SiO2 (space group C2/m); r2SCAN; stiffness coefficient c44 17.7 GPa; stiffness coefficient c55 15.2 GPa; stiffness coefficient c66 28.7 GPa; stiffness coefficient c15 -2.6 GPa; stiffness coefficient c25 2.8 GPa; stiffness coefficient c35 10.4 GPa